## C5H9LiO2 in No. 14
r2SCAN+rVV10 shifted to the HSE06 gap results
absorption threshold for vertical transitions at α = 1 μm⁻¹: 7.18 eV
calculated absorption threshold measured from the band-gap energy: 0.10 eV
absorption threshold for vertical transitions at α = 10 μm⁻¹: 7.34 eV
direct absorption coefficient at 589 nm: 0.00 per μm
theoretical maximum power conversion efficiency of a 0.5 μm thick solar cell from direct absorption: 0.0 %

## cobalt ultraphosphate in No. 14
r2SCAN+U shifted to the HSE06 gap results
absorption threshold for vertical transitions at α = 1 μm⁻¹: 6.08 eV
calculated absorption threshold measured from the band-gap energy: 0.95 eV
absorption threshold for vertical transitions at α = 10 μm⁻¹: 8.34 eV
direct absorption coefficient at 589 nm: 0.00 per μm
theoretical maximum power conversion efficiency of a 0.5 μm thick solar cell from direct absorption: 0.0 %

## Ca2NiCoSi4O12 in No. 5
r2SCAN+U shifted to the HSE06 gap results
absorption threshold for vertical transitions at α = 1 μm⁻¹: 5.24 eV
calculated absorption threshold measured from the band-gap energy: 0.38 eV
absorption threshold for vertical transitions at α = 10 μm⁻¹: 6.98 eV
direct absorption coefficient at 589 nm: 0.00 per μm
theoretical maximum power conversion efficiency of a 0.5 μm thick solar cell from direct absorption: 0.0 %

## KCuMnS2 in No. 67
r2SCAN shifted to the HSE06 gap results
absorption threshold for vertical transitions at α = 1 μm⁻¹: 3.09 eV
calculated absorption threshold measured from the band-gap energy: 0.09 eV
absorption threshold for vertical transitions at α = 10 μm⁻¹: 3.28 eV
direct absorption coefficient at 589 nm: 0.00 per μm
theoretical maximum power conversion efficiency of a 0.5 μm thick solar cell from direct absorption: 3.6 %

## NaAg2CeBr6 in No. 146
r2SCAN+U shifted to the HSE06 gap results
absorption threshold for vertical transitions at α = 1 μm⁻¹: 3.66 eV
calculated absorption threshold measured from the band-gap energy: 0.12 eV
absorption threshold for vertical transitions at α = 10 μm⁻¹: 5.12 eV
direct absorption coefficient at 589 nm: 0.00 per μm
theoretical maximum power conversion efficiency of a 0.5 μm thick solar cell from direct absorption: 0.5 %

## ordered Cs1.5K0.5SeO3 in No. 164
r2SCAN shifted to the HSE06 gap results
absorption threshold for vertical transitions at α = 1 μm⁻¹: 5.58 eV
calculated absorption threshold measured from the band-gap energy: 0.05 eV
absorption threshold for vertical transitions at α = 10 μm⁻¹: 5.68 eV
direct absorption coefficient at 589 nm: 0.00 per μm
theoretical maximum power conversion efficiency of a 0.5 μm thick solar cell from direct absorption: 0.0 %

## AcFeHfO5 in No. 15
r2SCAN+U shifted to the HSE06 gap results
absorption threshold for vertical transitions at α = 1 μm⁻¹: 4.51 eV
calculated absorption threshold measured from the band-gap energy: 0.09 eV
absorption threshold for vertical transitions at α = 10 μm⁻¹: 4.91 eV
direct absorption coefficient at 589 nm: 0.00 per μm
theoretical maximum power conversion efficiency of a 0.5 μm thick solar cell from direct absorption: 0.0 %

## NaTaSiO5 in C2/c
r2SCAN shifted to the HSE06 gap results
absorption threshold for vertical transitions at α = 1 μm⁻¹: 5.68 eV
calculated absorption threshold measured from the band-gap energy: 0.19 eV
absorption threshold for vertical transitions at α = 10 μm⁻¹: 5.98 eV
direct absorption coefficient at 589 nm: 0.00 per μm
theoretical maximum power conversion efficiency of a 0.5 μm thick solar cell from direct absorption: 0.0 %

## Rb2Li2TiS4 in No. 132
r2SCAN+rVV10 shifted to the HSE06 gap results
absorption threshold for vertical transitions at α = 1 μm⁻¹: 3.70 eV
calculated absorption threshold measured from the band-gap energy: 0.38 eV
absorption threshold for vertical transitions at α = 10 μm⁻¹: 3.89 eV
direct absorption coefficient at 589 nm: 0.00 per μm
theoretical maximum power conversion efficiency of a 0.5 μm thick solar cell from direct absorption: 0.6 %

## K3HBrCl in No. 11
r2SCAN+rVV10 shifted to the HSE06 gap results
absorption threshold for vertical transitions at α = 1 μm⁻¹: 5.20 eV
calculated absorption threshold measured from the band-gap energy: 0.44 eV
absorption threshold for vertical transitions at α = 10 μm⁻¹: 5.28 eV
direct absorption coefficient at 589 nm: 0.00 per μm
theoretical maximum power conversion efficiency of a 0.5 μm thick solar cell from direct absorption: 0.0 %

## C14H14N2O in No. 2
r2SCAN+rVV10 shifted to the HSE06 gap results
absorption threshold for vertical transitions at α = 1 μm⁻¹: 2.88 eV
calculated absorption threshold measured from the band-gap energy: 0.05 eV
absorption threshold for vertical transitions at α = 10 μm⁻¹: 3.29 eV
direct absorption coefficient at 589 nm: 0.00 per μm
theoretical maximum power conversion efficiency of a 0.5 μm thick solar cell from direct absorption: 5.9 %

## CsPb(BF4)Cl2 in No. 115
r2SCAN shifted to the HSE06 gap + SOC results
absorption threshold for vertical transitions at α = 1 μm⁻¹: 3.46 eV
calculated absorption threshold measured from the band-gap energy: 0.14 eV
direct absorption coefficient at 589 nm: 0.00 per μm
theoretical maximum power conversion efficiency of a 0.5 μm thick solar cell from direct absorption: 1.4 %